1. BaPdSnSi2 (I4mm, no. 107): hybrid DFT (HSE06) volume of the unit cell (Z = 2) 222.8 Å³, volume per atom 22.28 Å³
2. ordered Ta0.75Nb0.25C (Pmmm, no. 47): vdW-DF-cx unit cell volume 88.90 Å³, number of atoms in the cell 8
3. Cu2B2STe2Se (C2): DFT (r2SCAN) unit cell volume 294.5 Å³, number of formula units Z 2
4. LuScW2N6 (C2/c, no. 15): r2SCAN+rVV10 conventional cell volume 550.8 Å³, number of formula units Z 4
5. V3Mn3Ge2 (Pmm2, no. 25): MACE-MPA-0 (machine-learned potential) unit cell volume 101.7 Å³, number of atoms in the cell 8
6. NaCl-type ZnS: DFT (r2SCAN) cell volume V 129.7 Å³, number of formula units Z 4, volume per atom 16.21 Å³
7. Sn2ZrGeS4Se4 (C2, no. 5): PET-OMAD-S (machine-learned potential) unit cell volume 675.9 Å³, number of formula units Z 2
8. Ti2NbSb (Ama2, no. 40): DFT (r2SCAN) cell volume V (Z = 4) 286.2 Å³
9. Rh4Au (I4/m): DFT (r2SCAN) cell volume V 144.4 Å³, number of formula units Z 2
10. CuHF3 (P21/c, no. 14): r2SCAN+U unit cell volume (Z = 4) 206.8 Å³
11. Au12In3Sn (Pmm2, no. 25): DFT (r2SCAN) volume of the conventional unit cell (Z = 1) 297.0 Å³
12. 1T-CrTe2: rev-vdW-DF2 conventional cell volume (3 atoms) 75.59 Å³
13. ordered MgTe0.5S0.5 (Cm, no. 8): DFT-PBEsol unit cell volume 656.9 Å³, number of atoms in the cell 24, volume per atom 27.37 Å³
14. ScV3O9 (P-1, no. 2): r2SCAN+U volume of the conventional unit cell (Z = 2) 305.0 Å³
15. Pt2Hg3Sn (R3m, no. 160): DFT-PBE unit-cell volume (hexagonal axes, Z = 3) 414.7 Å³
16. Fe8Si (I4/mmm, no. 139): DFT (r2SCAN) cell volume (18 atoms) 211.1 Å³